[DFT-r2SCAN] Mo₃Ti in contact with SiO₂ (remark: a learned potential made the glass): effective work function = 4.015 eV, work function of the parted electrode = 3.754 eV, unrelaxed work of separation = 2.448 J/m²
[DFT-r2SCAN] La₃Si in contact with ZrO₂ (remark: a learned potential made the glass; this method failed a lab check: effective work function on HfO₂): effective work function = 3.56 eV
[DFT-r2SCAN] Ba₃Au in contact with ZrO₂ (remark: a learned potential made the glass; this method failed a lab check: effective work function on HfO₂): effective work function = 3.58 eV
[DFT-r2SCAN] crystalline HfAlC₂ in contact with HfO₂, interfacial oxygen 2 nm⁻² (remark: a learned potential made the glass; this method failed its lab check): effective work function = 3.448 eV
[DFT-r2SCAN] crystalline Nb₃MoN₄ in contact with HfSiO₄, interfacial oxygen 7 nm⁻² (remark: a learned potential made the glass; this method failed its lab check): effective work function = 6.084 eV
[DFT-r2SCAN] HfLu in contact with Al₂O₃ (remark: a learned potential made the glass; this method failed a lab check: effective work function on HfO₂): effective work function = 3.48 eV
[DFT-r2SCAN] Ni₃Ti in contact with HfO₂ (remark: a learned potential made the glass; this method failed a lab check: effective work function on HfO₂): effective work function = 4.09 eV
[DFT-r2SCAN] crystalline VWN2 on amorphous HfSiO4 with 4.5 O/nm² between them (remark: a learned potential made the glass; this method failed its lab check): effective work function = 5.160 eV